Calculated properties

We ran HSEsol on Ag2Cu [P4/nmm] and found that its cell volume is 90.61 Å³, its number of atoms in the cell is 6 and its volume per atom is 15.10 Å³.
When Ba1 Cu2 O4 Pb1 [Amm2] is calculated with GGA-PBE, the cell volume (16 atoms) is 259.8 Å³.
We ran PET-OMat-S (machine-learned potential) on Ba1 Cu1 Ga3 [I4mm] and found that its cell volume V is 219.8 Å³, its number of formula units Z is 2 and its volume per atom is 21.98 Å³.
We ran r2SCAN+rVV10 on SnGe2Se3 [P3m1] and found that its conventional cell volume is 145.7 Å³ and its number of atoms in the cell is 6.
When Br2 Cl4 K2 Te1 [P21/c] is calculated with r2SCAN+rVV10, the volume of the conventional unit cell (Z = 2) is 539.6 Å³ and the volume per atom is 29.98 Å³.
When C2 Ca1 N2 Pt1 [C2/m] is calculated with r²SCAN, the cell volume V (24 atoms) is 410.9 Å³.
We ran DFT-LDA on Al1 Ga1 Ni1 Pd1 [P4mm] and found that its cell volume (4 atoms) is 50.57 Å³.
We ran HSE on Cd1 Hg1 Mn2 S3 Se1 [Pm] (remark: not the ground state) and found that its unit cell volume is 199.6 Å³ and its number of formula units Z is 1.
We ran DFT-LDA on Ag1 Ir1 Mo1 Ti1 [Pmm2] and found that its cell volume (4 atoms) is 59.41 Å³.
We ran r2SCAN+rVV10 on MoS3 [P21/m] and found that its unit cell volume is 164.5 Å³ and its number of formula units Z is 2.
When Cd1 O2 Rb2 [P2/c] is calculated with r²SCAN, the conventional cell volume (20 atoms) is 466.8 Å³.
When IrI2Br [C2/m] is calculated with r2SCAN+rVV10, the unit cell volume (16 atoms) is 494.2 Å³.
When ScInSb2Te6 [R3m] is calculated with DFT-LDA, the conventional cell volume (hexagonal axes, 30 atoms) is 905.4 Å³.
We ran r²SCAN on Cu4 Mn1 Zn7 [P-1] and found that its volume of the conventional unit cell (12 atoms) is 156.2 Å³ and its volume per atom is 13.02 Å³.
When Au4In2Sb [R-3m] is calculated with r²SCAN (remark: doubtful: it relaxed to a cell whose proportions differ from the given one's by over 8%), the unit cell volume (hexagonal axes, Z = 3) is 467.1 Å³.
We ran PET-OMAD-S (machine-learned potential) on bcc Mg and found that its volume of the unit cell (2 atoms) is 44.81 Å³ and its volume per atom is 22.40 Å³.
We ran MS1 on ScRuGa5 [P4/mmm] and found that its unit cell volume is 118.2 Å³, its number of atoms in the cell is 7 and its volume per atom is 16.89 Å³.
When rocksalt LaSe is calculated with PET-OMAD-S (machine-learned potential), the cell volume is 218.2 Å³, the number of atoms in the cell is 8 and the volume per atom is 27.27 Å³.
When Hf1 O6 Ti2 [C2] is calculated with GGA-PBEsol, the unit cell volume (18 atoms) is 377.0 Å³.
When Hf2Se3S3 [Pm] is calculated with PBE+D3(BJ), the cell volume V (8 atoms) is 171.2 Å³.
We ran r²SCAN on Ni4Mo3WSe16 [C2] and found that its volume of the unit cell is 923.2 Å³ and its number of atoms in the cell is 48.
When As1 Ga2 In2 P3 [P3m1] is calculated with r2SCAN+D3(BJ), the cell volume V (8 atoms) is 186.2 Å³.
We ran GFN1-xTB (tight binding) on As1 Ga4 P3 [Cm] and found that its cell volume is 364.9 Å³ and its number of atoms in the cell is 16.
We ran GGA-PBE on Co8 Mo1 Nb1 Ta2 [P3m1] and found that its unit-cell volume (Z = 1) is 151.4 Å³.